Simulation summary

We ran HSE on tetragonal NiK2Cl5 (I4mm, tetragonal) and found that its unit cell volume is 458.4 Å³ and its number of formula units Z is 2.

When monoclinic HfMnN2 (P2/c, monoclinic) is calculated with r²SCAN, the volume of the conventional unit cell (8 atoms) is 91.84 Å³.

When RhCo2Cu2B2 (Pbam) is calculated with GGA-PBE, the cell volume (14 atoms) is 140.7 Å³ and the volume per atom is 10.05 Å³.

We ran GGA-PBE on orthorhombic NiVB (Cmcm, orthorhombic) and found that its cell volume (12 atoms) is 116.2 Å³ and its volume per atom is 9.680 Å³.

We ran GGA-PBEsol on SnSiGe2 (R3m) and found that its unit cell volume (hexagonal axes, 12 atoms) is 298.0 Å³ and its volume per atom is 24.83 Å³.

We ran SCAN+rVV10 on rock-salt PbTe (Fm-3m) and found that its unit-cell volume is 270.7 Å³ and its number of atoms in the cell is 8.

We ran LDA on orthorhombic perovskite NbKO3 and found that its unit cell volume is 124.8 Å³, its number of formula units Z is 2 and its volume per atom is 12.48 Å³.

When trigonal NiHgNaF6 (P-31c, trigonal) is calculated with PBE+U, the conventional cell volume is 251.1 Å³ and the number of atoms in the cell is 18.

When tetragonal Co2RhTi (P4/mmm, tetragonal) is calculated with r²SCAN, the conventional cell volume (Z = 1) is 48.41 Å³.

We ran GGA-PBE on α-MnAs (P63/mmc, hexagonal) and found that its unit cell volume (4 atoms) is 63.80 Å³.

We ran r²SCAN on ZrTiNi (Pnma) and found that its conventional cell volume (12 atoms) is 202.0 Å³ and its volume per atom is 16.83 Å³.

When fcc Cu is calculated with LDA, the conventional cell volume is 43.69 Å³ and the number of atoms in the cell is 4.